First-principles data

crystal & symmetry & theory & share of polar phonons in the pure crystal's scattering of electrons at 300 K [%] & ratio of the best axis's peak power factor with electrons at 300 K by AMSET to the worst axis's at that doping & peak power factor with electrons at 300 K by AMSET along the best axis [μW/(cm K²)] & conductivity with 10¹⁹ electrons per cm³ at 300 K by AMSET [S/cm] & mobility with 10¹⁹ electrons per cm³ at 300 K by AMSET [cm²/(V s)] \\
\hline
silicon monotelluride (SiTe) & #36 & AMSET without the carriers' screening of phonons (r2SCAN's bands fitted to HSE06's, with spin-orbit coupling) & 79 & 3.1 & 24.1 & 238 & 149 \\